DFT results

r2SCAN predicts that La6Cu6O17 [C2/m] (remark: has imaginary modes; may be too low, without LO-TO splitting) has a highest lattice vibrational frequency of 681 cm^-1.
MACE-MPA-0 (machine-learned potential) gives HfRuIrAl [F-43m] a minimum optical phonon frequency ω_min at the Γ point (imaginary modes negative) of 159.0 cm^-1.
rev-vdW-DF2 predicts that TeSO4 [C2/c] has a volume per atom of 18.6 Å³ per atom.
r2SCAN predicts that Ca2PtAu3Ga4 [P-4m2] has a bare Drude plasma energy of 5.25 eV, a smallest eigenvalue of the unscreened plasma frequency tensor of 2.49 eV, a lowest volume plasmon energy E_p of 11.59 eV, a localized surface plasmon resonance quality factor −ε_1/ε_2 at 633 nm of 0.97, a percentage of solar radiation absorbed by an opaque slab of 28 % and a luminous transmittance T_lum for a 10 nm thin film of 31 %.
PBEsol gives Zr2InAl [Cmmm] a bulk modulus of 108 GPa.
r2SCAN gives Co5NiAl6 [Cmmm] (on the lattice of Ru5NiAl6) a mean nearest-neighbour distance of 2.551 angstrom and an average of the 8 shortest interatomic distances from the Co site of 2.563 angstrom.
HSE06 gives the In5AsSb4 (100) surface [Imm2] (film thickness 9.1 Å) a surface electron affinity (EA) of 3.65 eV.
HSE06 predicts that CsRbHfO3 [C2/c] has a calculated band-gap energy of 4.86 eV.
r2SCAN predicts that FeCrGeSe4 [P4122] has a 3d-projected local density of states at the Fermi level per eV per iron atom of 0.35, a 3d-projected local density of states at the Fermi level per eV per chromium atom of 0.11, a 4s-projected local density of states at the Fermi level per eV per germanium atom of 0.18, a 4p-projected local density of states at the Fermi level per eV per germanium atom of 0.013 and a 4p-projected local density of states at the Fermi level per eV per selenium atom of 0.12.
optB88-vdW gives CrCu5 [Cmmm] (remark: not the ground state) a net spin moment of 0.64 μB/atom.
r2SCAN+rVV10 predicts that Cs2RbYCl6 [Pmmn] has a zz component of the Cs electric-field-gradient tensor in its principal axis system of 3.30 ×10²¹ V/m², an asymmetry parameter η of the Cs EFG tensor of 0.80, an absolute value of the nuclear quadrupole coupling constant of cesium of 0.274 MHz, a highest zero-field quadrupole resonance frequency of the Cs nuclei of 0.055 MHz, a zz component of the Rb electric-field-gradient tensor in its principal axis system of -2.81 ×10²¹ V/m² and an asymmetry parameter η of the Rb EFG tensor of 0.89.
r2SCAN gives RhAuSn4 [P4/mmm] an asymmetry parameter η of the Rh EFG tensor of 0.00, a zz component of the Sn electric-field-gradient tensor in its principal axis system of -10.7 ×10²¹ V/m² and an asymmetry parameter η of the Sn EFG tensor of 0.95.
r2SCAN+U+rVV10 gives CrF4 [C2/c] (remark: without LO-TO splitting) a maximum zone-center phonon frequency (no LO-TO splitting) of 822 cm^-1.
HISS predicts that SrRuFeB2 [I-4m2] has a net spin moment of 0.41 μB/atom.
LDA gives Ag3AuTeSe [R3] ((0001)-plane biaxial strain: -1.6%) a calculated band-gap energy of 0.00 eV.
PET-OMat-S (machine-learned potential) predicts that In3Al2PSb4 [R3m] has a minimum optical phonon frequency ω_min at the Γ point (imaginary modes negative) of 25.82 cm^-1.